We ran PET-MAD-S 1.6+D3(BJ) (machine-learned potential) on a free-standing 2D crystal of monoclinic ordered Sn0.5Ge0.5SSe in C2/m (2 monolayers) and found that its cleavage energy is 0.3 J/m².